Simulation summary

HSEsol run on Y₂Ag₄GaSi₃ (No. 38) finished: calculated bandgap = 0.00 eV
HISS run on Mn₂MoN (No. 160), +2% biaxial (112̄0) strain at constant perpendicular cell length finished: calculated bandgap = 0.00 eV
MGGAC run on Lu2Re2C3 (C2/m) finished: calculated bandgap = 0.00 eV
r²SCAN+rVV10 run on TlBr₂ (No. 88) finished: calculated bandgap = 1.77 eV